When a sheet of Zr2SSeTe2 (space group Pm) (2 layers) is calculated with N12 (remark: doubtful), the work function is 4.53 eV. When barium gold indium germanide (BaAuInGe<sub>2</sub>) (space group I4mm) is calculated with HSE, the calculated band gap is 0.00 eV. When calcium bismuth oxide (CaBi<sub>2</sub>O<sub>5</sub>) (space group Cmcm) is calculated with r²SCAN (remark: In frozen waves, with the same functional and other k-points, the mode nearest to the one at 1i cm⁻¹ lies at 33, so that frequency is doubtful), the percent change of axes for 1 percent of volume (a) is 0.25, the percent change of axes for 1 percent of volume (b) is 0.41 and the percent change of axes for 1 percent of volume (c) is 0.33. We ran r²SCAN+rVV10 on Na<sub>2</sub>Al<sub>2</sub>Se<sub>3</sub>S (space group C2) and found that its volume is 24.7 Å³ per atom. We ran GGA-PBEsol on MnCu4In (space group F-43m) (+3% uniaxial strain along [110], other dimensions held) and found that its magnetic moment is 0.67 μB per atom. We ran r²SCAN on the Co-Pd-In compound CoPd<sub>12</sub>In<sub>3</sub> (space group P4/mmm) and found that its nearest neighbours (Co–Pd) is 2.70 Å, its nearest neighbours (Pd–Pd) is 2.70 Å and its nearest neighbours (Pd–In) is 2.81 Å. We ran r²SCAN on Au₂SmSi₂ (space group #139) and found that its absorption of a small sphere in water (400 to 700 nm) is 13 μm²/μm³ and its absorption of a small sphere in water (700 to 1350 nm) is 6.1 μm²/μm³. We ran LDA on lithium nickel phosphate (LiNiPO<sub>4</sub>) (space group Pnma) (remark: in its own antiferromagnetic order) and found that its magnetic moment is 0.00 μB per atom. We ran r²SCAN+rVV10 on C<sub>4</sub>H<sub>3</sub>Cl<sub>4</sub>O<sub>4</sub>Rb (space group P-1) and found that its elastic constant (C45) is 0.5 GPa, its elastic constant (C46) is 0.5 GPa and its elastic constant (C56) is 0.0 GPa. We ran r²SCAN+U and HSE06 on ZnFeTi(PO<sub>4</sub>)<sub>3</sub> (space group R3c) (remark: signs depend on the cell's orientation) and found that its piezoelectric stress coefficient (e15) is -0.01 C/m², its piezoelectric stress coefficient (e22) is 0.00 C/m², its piezoelectric stress coefficient (e31) is 0.00 C/m² and its piezoelectric stress coefficient (e33) is -0.21 C/m². When SnC<sub>6</sub>Si (space group P3m1) is calculated with r²SCAN, the formation energy is 1.01 eV per atom. When rubidium potassium copper phosphide (Rb<sub>3</sub>KCu<sub>2</sub>P<sub>2</sub>) (space group Pm) is calculated with HSE, the calculated band gap is 1.86 eV.